DFT (r2SCAN) run on a-Si₀.₆Y₀.₄O₀.₉₈N₀.₅₅ (remark: a learned potential made the glass) finished: ΔEf = -2.562 eV per atom
DFT (r2SCAN) run on a-SiO₂-Ta₂O₅ (molar ratio 85.1:14.9) (remark: a learned potential made the glass) finished: ΔEf = -2.917 eV per atom